{"formula": "C19H13ClF2N2O2", "sg": "P-1", "xc": "r2SCAN+rVV10", "volume of the unit cell [Å³]": 790.1, "number of atoms in the cell": 78}
{"formula": "MnTl2GeTe4", "sg": "No. 121", "xc": "r2SCAN+rVV10", "volume of the unit cell (16 atoms) [Å³]": 496.0}
{"formula": "MnCo2Fe3", "sg": "No. 65", "xc": "PET-OMat-S (machine-learned potential)", "volume of the unit cell (Z = 2) [Å³]": 136.2, "volume per atom [Å³]": 11.35}
{"formula": "SnGeO4", "sg": "Cmmm", "xc": "MACE-MPA-0 (machine-learned potential)", "volume of the unit cell [Å³]": 133.5, "number of formula units Z": 2}
{"formula": "GaAu3Cu3", "sg": "No. 176", "xc": "r²SCAN", "volume of the unit cell [Å³]": 206.1, "number of atoms in the cell": 14}
{"formula": "Nd2Si2O7", "sg": "No. 92", "xc": "r²SCAN", "volume of the unit cell (44 atoms) [Å³]": 585.2, "volume per atom [Å³]": 13.30}
{"formula": "Sb8Te3", "sg": "No. 166", "xc": "r2SCAN+D4", "volume of the unit cell (hexagonal axes, Z = 3) [Å³]": 1049, "volume per atom [Å³]": 31.79}
{"formula": "rhombohedral GeSe", "xc": "rev-vdW-DF2", "volume of the unit cell (hexagonal axes) [Å³]": 138.9, "number of atoms in the cell": 6}
{"formula": "W4NbTa4", "sg": "No. 139", "xc": "r²SCAN", "volume of the unit cell [Å³]": 304.6, "number of atoms in the cell": 18}
{"formula": "ZrSe2", "sg": "No. 166", "xc": "rev-vdW-DF2", "volume of the unit cell (hexagonal axes, Z = 3) [Å³]": 235.8}
{"formula": "Pd3Na2Se4", "sg": "No. 69", "xc": "GGA-PBEsol", "volume of the unit cell [Å³]": 793.9, "number of formula units Z": 4}
{"formula": "bct Sn", "sg": "No. 139", "xc": "GGA-PBE", "volume of the unit cell [Å³]": 56.91, "number of atoms in the cell": 2}
{"formula": "Ta5TiS", "sg": "No. 129", "xc": "r2SCAN+rVV10", "volume of the unit cell [Å³]": 243.2, "number of formula units Z": 2}
{"formula": "GaLaGeO5", "sg": "No. 55", "xc": "r²SCAN", "volume of the unit cell (32 atoms) [Å³]": 382.1}
{"formula": "CuZnO4H4", "sg": "No. 1", "xc": "r2SCAN+rVV10", "volume of the unit cell (Z = 1) [Å³]": 82.70}
{"formula": "CdO", "sg": "No. 186", "xc": "HSE", "volume of the unit cell [Å³]": 130.7, "number of atoms in the cell": 8}
{"formula": "NbTiO4", "sg": "No. 119", "xc": "CHGNet 0.3.0 (machine-learned potential)", "volume of the unit cell (12 atoms) [Å³]": 151.6}
{"formula": "Co2PtNi3", "sg": "Amm2", "xc": "r²SCAN", "volume of the unit cell [Å³]": 138.7, "number of atoms in the cell": 12, "volume per atom [Å³]": 11.56}
{"formula": "costibite CoSbS", "sg": "No. 31", "xc": "GGA-PBEsol", "volume of the unit cell [Å³]": 98.71, "number of atoms in the cell": 6, "volume per atom [Å³]": 16.45}
{"formula": "Y2PTe", "sg": "P63/mmc", "xc": "r2SCAN+rVV10", "volume of the unit cell (8 atoms) [Å³]": 205.7}
{"formula": "BeRb4AsP", "sg": "No. 8", "xc": "HSE", "volume of the unit cell (Z = 6) [Å³]": 1580}
{"formula": "MnFeCo2Ni2GaGe", "sg": "P-4m2", "xc": "r²SCAN", "volume of the unit cell (8 atoms) [Å³]": 95.52, "volume per atom [Å³]": 11.94}
{"formula": "Pd5Os", "sg": "No. 65", "xc": "r2SCAN+rVV10", "volume of the unit cell [Å³]": 174.1, "number of atoms in the cell": 12, "volume per atom [Å³]": 14.51}
{"formula": "GaAl2P2As", "sg": "Imm2", "xc": "rSCAN", "volume of the unit cell [Å³]": 254.0, "number of formula units Z": 2, "volume per atom [Å³]": 21.17}
{"formula": "La2CoNi2", "sg": "Immm", "xc": "r²SCAN", "volume of the unit cell [Å³]": 197.3, "number of atoms in the cell": 10, "volume per atom [Å³]": 19.73}
{"formula": "C10H8As3O6Ta", "sg": "No. 5", "xc": "r2SCAN+D3(BJ)", "volume of the unit cell (Z = 2) [Å³]": 749.3}
{"formula": "LiAgLu2S4", "sg": "No. 6", "xc": "RPBE", "volume of the unit cell (Z = 1) [Å³]": 185.4, "volume per atom [Å³]": 23.18}
{"formula": "Zr3GeP", "sg": "No. 2", "xc": "PET-OMAD-S (machine-learned potential)", "volume of the unit cell (Z = 4) [Å³]": 393.2}
{"formula": "cubic SnBaO3", "xc": "BLYP", "volume of the unit cell [Å³]": 75.60, "number of atoms in the cell": 5}
{"formula": "chalcopyrite ZnSiP2", "sg": "I-42d", "xc": "r²SCAN", "volume of the unit cell (Z = 4) [Å³]": 302.7}
{"formula": "Co3Al8", "sg": "C2/m", "xc": "DFT-LDA", "volume of the unit cell [Å³]": 282.1, "number of formula units Z": 2}
{"formula": "AlIr2La2", "sg": "No. 64", "xc": "r²SCAN", "volume of the unit cell (20 atoms) [Å³]": 446.6}